GGA-PBEsol predicts that the Sc-Cu-Sn compound ScCuSn (F-43m) has a lowest zone-center optical phonon frequency (negative if imaginary) of 185.7 cm^-1. a learned potential, on a structure that the potential relaxed and DFT didn't gives lithium chromium fluoride (Li10Cr5F24) (I41/a) a volume after relaxation with a machine-learning interatomic potential instead of DFT of 10.28 A^3/atom, a MLFF formation energy E_form of the MLFF-optimised structure without DFT re-optimisation of -3.037 eV per atom and a ΔE_MLIP vs. competing phases (MLIP-relaxed, not DFT-relaxed) of 56 meV per atom. r²SCAN predicts that mawsonite (Cu6Fe2SnS8) has a mass density of 4.73 g/cm³, an E_hull (compound itself excluded from the hull) of 4 meV per atom and a cohesive energy of 3.95 eV per atom. As measured, it has a density of 4.65 g/cm³ (mawsonite, X-ray density, X-ray diffraction). r2SCAN+rVV10 gives Mg3NCl3 (Pm-3m) a magnetic moment of 0.00 μ_B/atom. GGA-PBE gives the Pd-In compound Pd5In6 (P4/mmm) a mass density of 9.56 g/cm³, an E_hull (compound itself excluded from the hull) of 27 meV per atom, a cohesive energy of 3.41 eV per atom and an electronic DOS g(E_F) of 0.37 per eV per atom. PBEsol on HSE06 bands + spin-orbit coupling predicts that AlBNP (R3m) (+4.5% shear strain between [1-100] and [0001]) (remark: doubtful) has a direction-averaged hole drift mobility at room temperature of 169.0 cm²/(V s). PBE+D3(BJ) gives calcium germanide (CaGe) (Cmcm) a V/N of 24.1 A^3/atom. r²SCAN gives sodium iridium silicide (NaIr2Si2) (I4/mmm) (no spin) a shear modulus of 65 GPa and a Young's modulus of elasticity of 169 GPa.